First-principles data

Within DFT-r2SCAN, Hf3Zr5C2N2 (C2) is found to have an average nearest-neighbor distance around Zr (CN = 3) of 2.283 angstrom and an average nearest-neighbor distance around Hf (CN = 3) of 2.250 angstrom.